* LaBi2O4Br (P4/mmm, #123): LDA cell volume 142.8 Å³, number of atoms in the cell 8
* Ca3Y2ScPt6 (C2, #5): BEEF-vdW volume of the conventional unit cell 538.0 Å³, number of formula units Z 2, volume per atom 22.42 Å³
* Mn3Ni12In (P4/mmm, #123): r2SCAN unit-cell volume (16 atoms) 184.8 Å³, volume per atom 11.55 Å³
* BaWF6 (R-3m, #166): TM (remark: doubtful: a missing or small moment may come from starting with too little spin, or none) unit cell volume (hexagonal axes, 24 atoms) 350.8 Å³, volume per atom 14.62 Å³
* WFePt2 (P4/mmm, #123): PBEsol volume of the conventional unit cell (Z = 1) 57.08 Å³
* Mo7CrN8 (Cm, #8): PET-OMat-S (machine-learned potential) conventional cell volume (Z = 2) 317.0 Å³, volume per atom 9.905 Å³
* Ho2Ni2Cd3 (Cmmm, #65): r2SCAN cell volume V 282.1 Å³, number of formula units Z 2, volume per atom 20.15 Å³
* SrNiSb (P63/mmc): r2SCAN unit-cell volume (Z = 2) 151.9 Å³
* Ni8GeSi3 (Imm2): MACE-MPA-0 (machine-learned potential) conventional cell volume (24 atoms) 269.0 Å³, volume per atom 11.21 Å³
* Rh3Cu2Pd (P-62m, #189): PBE cell volume V 82.84 Å³, number of atoms in the cell 6, volume per atom 13.81 Å³
* HfVO4F (P4/n, #85): r2SCAN+rVV10 cell volume V (Z = 2) 186.5 Å³, volume per atom 13.32 Å³
* LaCoSbS (R-3m, #166): r2SCAN conventional cell volume (hexagonal axes, 24 atoms) 586.9 Å³
* TiAlSb (P4/nmm, #129): PET-OMat-S (machine-learned potential) unit cell volume 118.2 Å³, number of atoms in the cell 6, volume per atom 19.71 Å³
* NaBaSnTaO6 (P4_2/mmc, #131): HSE06 cell volume V 525.6 Å³, number of formula units Z 4
* GaAlTe2 (Cmc2_1, #36): r2SCAN+rVV10 volume of the conventional unit cell 1497 Å³, number of formula units Z 12
* Pt31MoS32 (Imm2, #44): r2SCAN cell volume V (128 atoms) 2403 Å³